Computed values

monoclinic NdHo3S6 (P21/m), at 600 K / r²SCAN / frequency at which the normalised accumulated lattice thermal conductivity for 100 nm crystallites reaches 50%: 54 cm-1 / frequency at which the normalised accumulated lattice thermal conductivity for 100 nm crystallites reaches 90%: 111 cm-1
orthorhombic Co2(SeO3)F2 (Pnma) / r²SCAN+U / maximum sphere-projected spin moment: 2.63 μB / energy of the most stable non-altermagnetic spin configuration with respect to the most stable altermagnetic one: -1.8 meV per magnetic atom
K3OI (Pm-3m), interstitial I / DD-RSH-CAM / (0/-) charge transition level above the VBM: 2.27 eV / (0/-) charge transition level below the CBM: 1.97 eV
triclinic Ag7AlF12 (P-1) / r²SCAN / maximum sphere-projected spin moment: 0.42 μB
trigonal Li3Pd2Tl4 (P-3m1), (0001) surface / r²SCAN / electron work function: 3.29 eV
orthorhombic Y6AuZn5 (Cmmm) / r²SCAN / abs. cross section per particle volume (small sphere in water, 400–700 nm): 17 μm²/μm³ / abs. cross section per particle volume (small sphere in water, 700–1350 nm): 7.5 μm²/μm³
MgAu14Ga (P4/mmm) / r²SCAN / worst-axis ρ_0λ: 11.5 ×10⁻¹⁶ Ω m²
rhombohedral Cu2MnCr3Se8 (R-3m) / r²SCAN / Cu–Se nearest-neighbor distance: 2.37 Å / Cr–Se nearest-neighbor distance: 2.52 Å / Mn–Se nearest-neighbor distance: 2.52 Å